r2SCAN run on La2Ni5Ga3 (space group Ibam) finished: E_hull = 60 meV atom⁻¹, E_coh per atom = 4.42 eV atom⁻¹, density of states at the Fermi level = 0.67 per eV per atom, bare linear specific-heat coefficient γ_b = 15.9 mJ/(mol K²), ρ_calc = 7.75 g/cm3
r2SCAN run on CoRh4ZnGa2 (space group No. 123) finished: E_hull = 18 meV atom⁻¹, E_coh per atom = 4.73 eV atom⁻¹, density of states at the Fermi level = 0.32 per eV per atom, bare linear specific-heat coefficient γ_b = 6.00 mJ/(mol K²), ρ_calc = 10.57 g/cm3
r2SCAN run on Sr3Rh2Pd2As4 (space group No. 164) finished: E_hull = 44 meV atom⁻¹, E_coh per atom = 4.22 eV atom⁻¹, density of states at the Fermi level = 0.44 per eV per atom, bare linear specific-heat coefficient γ_b = 11.4 mJ/(mol K²), ρ_calc = 6.60 g/cm3
r2SCAN run on YCuSb2 (space group No. 129) finished: heat capacity at 50 K and constant volume = 44.8 J/(mol K), heat capacity at 100 K and constant volume = 78.4 J/(mol K), heat capacity at 200 K and constant volume = 93.6 J/(mol K), heat capacity at 298 K and constant volume = 96.8 J/(mol K), heat capacity at 600 K and constant volume = 99.2 J/(mol K), heat capacity at 1000 K and constant volume = 99.6 J/(mol K)
PBEsol+DMFT run on Ni5Ag (space group P4/mmm), on the lattice of Pd5Ag (remark: doubtful: a control may not isolate what it is meant to, or may not be quite as described) finished: electronic specific-heat coefficient γ = 245.58 mJ/(mol K²)
r2SCAN run on Pd8InGe2 (space group Immm) finished: E_hull = 33 meV atom⁻¹, E_coh per atom = 4.37 eV atom⁻¹, density of states at the Fermi level = 0.31 per eV per atom, bare linear specific-heat coefficient γ_b = 7.9 mJ/(mol K²), ρ_calc = 10.77 g/cm3
r2SCAN run on scheelite strontium tungstate (SrWO4) finished: V(300 K) = 14.87 Å^3/atom, density ρ at T = 300 K = 6.25 g/cm3, static-lattice bulk modulus = 73 GPa, bulk modulus of elasticity at 0 K = 71 GPa, bulk modulus of elasticity at 300 K = 69 GPa, isobaric heat capacity at 300 K = 115.8 J/(mol K) [experimental value: density = 6.354 g/cm³ (scheelite), bulk modulus = 64 GPa, heat capacity = 31.413 cal/(mol K) (298 K)]
r2SCAN run on amorphous Fe62Cr20B18 (remark: a learned potential made the glass) finished: vibrational entropy at 300 K = 3.05 k_B per atom, zero-point vibrational energy (ZPVE) = 47.2 meV atom⁻¹
r2SCAN run on Ba3CaIr2O9 (space group C2/c) finished: heat capacity at 50 K and constant volume = 82 J/(mol K), heat capacity at 100 K and constant volume = 162 J/(mol K), heat capacity at 200 K and constant volume = 260 J/(mol K), heat capacity at 298 K and constant volume = 308 J/(mol K), heat capacity at 600 K and constant volume = 354 J/(mol K), heat capacity at 1000 K and constant volume = 366 J/(mol K)
PBEsol+DMFT run on Ta2WMn (space group Pmma) finished: electronic specific-heat coefficient γ = 5.636 mJ/(mol K²)
r²SCAN+rVV10 run on BaYBr4 (space group No. 15) finished: E_hull = 54 meV atom⁻¹, E_coh per atom = 4.28 eV atom⁻¹, density of states at the Fermi level = 0.07 per eV per atom, bare linear specific-heat coefficient γ_b = 0.96 mJ/(mol K²), ρ_calc = 4.84 g/cm3
PBEsol+DMFT run on TaNiPt (space group No. 12), 2 + 2 superlattice finished: electronic specific-heat coefficient γ = 3.648 mJ/(mol K²)
r2SCAN run on scandium monocarbide (ScC) (space group No. 62) finished: E_hull = 8 meV atom⁻¹, E_coh per atom = 6.41 eV atom⁻¹, density of states at the Fermi level = 0.27 per eV per atom, bare linear specific-heat coefficient γ_b = 1.28 mJ/(mol K²), ρ_calc = 3.81 g/cm3 [experimental value: ScC (Fm-3m): Sommerfeld coefficient = 6 mJ/(mol K²) (low-temperature specific heat); ScC (hexagonal): density = 3.577 g/cm³ (X-ray)]
r²SCAN+U run on GaTiF6 (space group No. 2) finished: vibrational contribution to the entropy at 50 K = 11.2 J/(mol K), vibrational contribution to the entropy at 100 K = 44.0 J/(mol K), vibrational contribution to the entropy at 200 K = 117.6 J/(mol K), vibrational contribution to the entropy at 298 K = 177.6 J/(mol K), vibrational contribution to the entropy at 600 K = 303.2 J/(mol K), vibrational contribution to the entropy at 1000 K = 401.6 J/(mol K)
r2SCAN run on Ti2AuN (space group No. 194) finished: E_hull = 38 meV atom⁻¹, E_coh per atom = 5.62 eV atom⁻¹, density of states at the Fermi level = 0.37 per eV per atom, bare linear specific-heat coefficient γ_b = 3.44 mJ/(mol K²), ρ_calc = 9.55 g/cm3, energy of formation including the spin-orbit interaction = -1.239 eV atom⁻¹
r2SCAN run on SrCu2Si2 (space group I4/mmm) finished: E_hull = 16 meV atom⁻¹, E_coh per atom = 4.16 eV atom⁻¹, density of states at the Fermi level = 0.31 per eV per atom, bare linear specific-heat coefficient γ_b = 3.60 mJ/(mol K²), ρ_calc = 5.21 g/cm3
r2SCAN run on Cu9Al4 with 11 of 36 Cu atoms replaced by Au and 3 of 16 Al atoms by Sn finished: relative volume change upon formation from the pure elements = -4.54 %, formation energy = -0.223 eV/atom, E(compound) − E(competing phases) = 0.010 eV/atom
r2SCAN run on Au4SnBi (space group No. 216) finished: E_hull = 83 meV atom⁻¹, E_coh per atom = 3.17 eV atom⁻¹, density of states at the Fermi level = 0.29 per eV per atom, bare linear specific-heat coefficient γ_b = 4.14 mJ/(mol K²), ρ_calc = 14.57 g/cm3, energy of formation including the spin-orbit interaction = 0.058 eV atom⁻¹
r²SCAN+rVV10 run on La6Sb2As3Te (space group No. 12) finished: E_hull = 7 meV atom⁻¹, E_coh per atom = 5.31 eV atom⁻¹, density of states at the Fermi level = 0.22 per eV per atom, bare linear specific-heat coefficient γ_b = 6.4 mJ/(mol K²), ρ_calc = 6.22 g/cm3, energy of formation including the spin-orbit interaction = -1.761 eV atom⁻¹
r2SCAN run on Fe2Ru4GaAl (space group No. 123) finished: E_hull = 0.0 meV atom⁻¹, E_coh per atom = 5.43 eV atom⁻¹, density of states at the Fermi level = 0.62 per eV per atom, bare linear specific-heat coefficient γ_b = 11.68 mJ/(mol K²), ρ_calc = 9.68 g/cm3
r2SCAN run on Sr2Ca3Si4 (space group P21/c) finished: E_hull = 39 meV atom⁻¹, E_coh per atom = 3.70 eV atom⁻¹, density of states at the Fermi level = 0.76 per eV per atom, bare linear specific-heat coefficient γ_b = 16.02 mJ/(mol K²), ρ_calc = 2.75 g/cm3
r2SCAN run on MgIn2Al (space group P4mm) finished: E_hull = 123 meV atom⁻¹, E_coh per atom = 2.48 eV atom⁻¹, density of states at the Fermi level = 0.40 per eV per atom, bare linear specific-heat coefficient γ_b = 3.80 mJ/(mol K²), ρ_calc = 5.23 g/cm3
r2SCAN run on Sc4RhIn3 (space group No. 123) finished: E_hull = 17 meV atom⁻¹, E_coh per atom = 4.27 eV atom⁻¹, density of states at the Fermi level = 0.55 per eV per atom, bare linear specific-heat coefficient γ_b = 10.48 mJ/(mol K²), ρ_calc = 6.22 g/cm3
r2SCAN run on Sc4AsSe2S (space group P2/m) finished: E_hull = 28 meV atom⁻¹, E_coh per atom = 5.24 eV atom⁻¹, density of states at the Fermi level = 0.48 per eV per atom, bare linear specific-heat coefficient γ_b = 9.12 mJ/(mol K²), ρ_calc = 4.67 g/cm3
r2SCAN run on Sc3C4 (space group P4/mnc) finished: vibrational contribution to the entropy at 50 K = 2.8 J/(mol K), vibrational contribution to the entropy at 100 K = 18.2 J/(mol K), vibrational contribution to the entropy at 200 K = 66.5 J/(mol K), vibrational contribution to the entropy at 298 K = 111.3 J/(mol K), vibrational contribution to the entropy at 600 K = 210.7 J/(mol K), vibrational contribution to the entropy at 1000 K = 293.3 J/(mol K)
PBEsol+DMFT run on Co2Al3 (space group P-3m1) finished: electronic specific-heat coefficient γ = 13.785 mJ/(mol K²)
r²SCAN, harmonic, at constant volume run on Mg2InN (space group P63/mmc) finished: r²SCAN-calculated harmonic lattice heat capacity C_v at 298 K = 82.8 J/(mol K)
r2SCAN run on Ce3Ag4Sn4 (space group No. 71) finished: E_hull = 0.0 meV atom⁻¹, E_coh per atom = 3.89 eV atom⁻¹, density of states at the Fermi level = 0.31 per eV per atom, bare linear specific-heat coefficient γ_b = 8.0 mJ/(mol K²), ρ_calc = 8.07 g/cm3, energy of formation including the spin-orbit interaction = -0.569 eV atom⁻¹
r2SCAN run on Nb5Ga3 (space group No. 140) finished: heat capacity at 50 K and constant volume = 44.0 J/(mol K), heat capacity at 100 K and constant volume = 119.2 J/(mol K), heat capacity at 200 K and constant volume = 172.8 J/(mol K), heat capacity at 298 K and constant volume = 186.4 J/(mol K), heat capacity at 600 K and constant volume = 196.0 J/(mol K), heat capacity at 1000 K and constant volume = 198.4 J/(mol K)
r2SCAN run on HfZrAg2Ge4 (space group No. 99) finished: E_hull = 79 meV atom⁻¹, E_coh per atom = 4.50 eV atom⁻¹, density of states at the Fermi level = 0.37 per eV per atom, bare linear specific-heat coefficient γ_b = 7.04 mJ/(mol K²), ρ_calc = 9.00 g/cm3, energy of formation including the spin-orbit interaction = -0.335 eV atom⁻¹
r2SCAN run on La4CoBi (space group No. 12) finished: E_hull = 88 meV atom⁻¹, E_coh per atom = 4.20 eV atom⁻¹, density of states at the Fermi level = 0.94 per eV per atom, bare linear specific-heat coefficient γ_b = 13.32 mJ/(mol K²), ρ_calc = 7.38 g/cm3, energy of formation including the spin-orbit interaction = -0.397 eV atom⁻¹
r2SCAN run on Ba3In2Ge2 (space group No. 12) finished: E_hull = 80 meV atom⁻¹, E_coh per atom = 3.28 eV atom⁻¹, density of states at the Fermi level = 0.48 per eV per atom, bare linear specific-heat coefficient γ_b = 7.98 mJ/(mol K²), ρ_calc = 5.47 g/cm3